Formula  Space group  Case  Functional  Remark  Result
wurtzite aluminum nitride  P6_3mc  nearest-neighbor B_Al–Li_Al pair  DFT-r2SCAN  -  acceptor ionization energy (1-/0) 0.75 eV; (2-/1-) charge transition level above the VBM 1.56 eV
orthorhombic strontium indium sulfide  Fddd  V_Sr defect, at (0.12, 0.12, 0.62) on the 8b Wyckoff position  r2SCAN+rVV10 with HSE06 band edges  further charges may be stable  (0/2+) charge transition level above the VBM 0.74 eV; (0/2+) charge transition level below the CBM 2.48 eV; (2-/0) charge transition level above the VBM 1.16 eV; (2-/0) charge transition level below the CBM 2.06 eV